First-principles data

TiTa2Sb in P42/mmc was studied in r²SCAN, where its conventional cell volume equals 144.7 Å³ and its number of formula units Z equals 2.
RuAlO3 in R-3 was studied in SevenNet-0 (machine-learned potential), where its unit cell volume (hexagonal axes) equals 293.3 Å³ and its number of atoms in the cell equals 30.
Fe5CoNi4 in P4/m was studied in GGA-PBEsol, where its volume of the unit cell equals 107.7 Å³, its number of atoms in the cell equals 10 and its volume per atom equals 10.77 Å³.
Within r²SCAN+D3(BJ), AlBNAs in P-6m2 is found to have a conventional cell volume (Z = 1) of 67.26 Å³.
Within DFT-LDA, ScRhPt2 in P4/mmm is found to have a unit-cell volume of 59.24 Å³ and a number of formula units Z of 1.
Nb5Ir in Cmmm was studied in r²SCAN, where its cell volume V (Z = 2) equals 206.6 Å³ and its volume per atom equals 17.22 Å³.
Mg3Ni2In2 in R-3m was studied in r²SCAN+rVV10, where its conventional cell volume (hexagonal axes, 21 atoms) equals 365.1 Å³.
Within PET-OMAD-S (machine-learned potential), Sr5Bi3 in P63/mcm is found to have a cell volume V (Z = 2) of 595.2 Å³.